cubic AgBaMgSr (F-43m, cubic) by r²SCAN => calculated band gap 0.00 eV
hexagonal AlPdTb (P-62m, hexagonal) by r²SCAN => colour CIELAB (L*) 75, colour CIELAB (a*) 3, colour CIELAB (b*) 1, colour CIELAB (C*) 3
tetragonal ordered LaZn2Sn0.5Ge1.5 (P-4m2, tetragonal) by r²SCAN => mean Bader basin volume (La) 23.5 Å³, mean Bader basin volume (Zn) 16.3 Å³, mean Bader basin volume (Sn) 25.0 Å³, mean Bader basin volume (Ge) 23.6 Å³
Am6WO12 (R-3) by r²SCAN => volume 14.7 Å³ per atom
C12H36Cl2MoP4 (I-42m) by r2SCAN+rVV10 => other spins edge below the valence band top 0.18 eV, other spins edge above the conduction band bottom 1.14 eV
tetragonal Cu2GaNi5 (I4/mmm, tetragonal) by r²SCAN => field gradient Vzz (Cu) 0.02 ×10²¹ V/m², field gradient Vzz (Ga) -1.20 ×10²¹ V/m², field gradient's asymmetry (Ga) 0.00, quadrupole coupling size (Ga) 4.96 MHz, highest NQR line (Ga) 2.48 MHz
monoclinic ordered ZnSiAs1.5P0.5 (C2, monoclinic), substitutional Eu on the Zn site, growth conditions giving the lowest defect formation energy by r2SCAN with HSE06 band edges => formation energy with Fermi level at valence band top (charge +1) 1.80 eV, formation energy with Fermi level at valence band top (charge 0) 2.27 eV, formation energy with Fermi level at valence band top (charge -1) 4.14 eV, formation energy with Fermi level at valence band top (charge -2) 6.18 eV
amorphous Ti39Ga31Nb20Al10 oxide by r²SCAN (remark: a learned potential made the glass) => static dielectric constant 19.746
monoclinic HgPb2S6Sn3 (Cm, monoclinic) by HSE => volume 26.1 Å³ per atom
C8H5BrO3 (P21/c) by r2SCAN+rVV10 => mean electron mass 9.30 electron masses
Sr3Mg3Zn8 (Immm) by r²SCAN => elastic constant (C11) 95.5 GPa, elastic constant (C12) 40.1 GPa, elastic constant (C13) 13.1 GPa, elastic constant (C22) 62.2 GPa, elastic constant (C23) 27.5 GPa, elastic constant (C33) 90.9 GPa
monoclinic Mn2NbO7P (Cm, monoclinic) by r2SCAN+U => nearest neighbours (P–O) 1.53 Å, nearest neighbours (Nb–O) 1.84 Å, nearest neighbours (Mn–O) 2.04 Å
InO (I4/mmm), electrons by r2SCAN+SOC => Seebeck coefficient at 600 K (doping 1e+18 per cm³) -363 μV/K, Seebeck coefficient at 600 K (doping 1e+19 per cm³) -178 μV/K, Seebeck coefficient at 600 K (doping 1e+20 per cm³) -55 μV/K
monoclinic BiBr2ClSSe3W2 (C2, monoclinic) by HSEsol => energy of formation -0.76 eV per atom
InGaZnO4 (P2/m), Zn on Ga's site next to a vacancy of Ga, an ordered alloy by HSE (remark: Zn_Ga–v_Ga(+1) can rearrange into a lower defect; the host may rearrange around Zn_Ga–v_Ga(+1); the host may rearrange around Zn_Ga–v_Ga(0)) => transition level above valence band (+1/0) 0.41 eV, transition level below conduction band (+1/0) 2.57 eV
Pb3Sn2S2Se3 (R3m) by HISS+SOC (remark: doubtful: the cells may differ in a second way, such as a distortion that only some of them made, so their differences needn't come from the stated change) => calculated smallest direct gap 0.587 eV